At the PBEsol+DMFT level, Ti3Cu4 in I4/mmm (-1% biaxial strain in the (001) plane) shows a Sommerfeld parameter γ of 16.520 mJ/(mol K²).

According to PBEsol+DMFT, FeCr2S4 in C2/m (at 3 GPa) has a Sommerfeld parameter γ of 17.801 mJ/(mol K²).